MgZn2P2 (P42/nmc, #137)
functional: r2SCAN+rVV10
density: 3.77 g/cm³
energy above competing phases: 43 meV/atom
cohesive energy: 2.89 eV/atom

RbCeCdTe3 (Cmcm, #63)
functional: HSE06
calculated band gap: 2.42 eV

CaTiIrGa (F-43m, #216)
functional: LDA
calculated smallest direct gap: 1.101 eV

VGe (Cmcm, #63)
functional: r2SCAN
states at the Fermi level per eV per atom of its element (V 3d): 0.66
states at the Fermi level per eV per atom of its element (Ge 4s): 0.013
states at the Fermi level per eV per atom of its element (Ge 4p): 0.14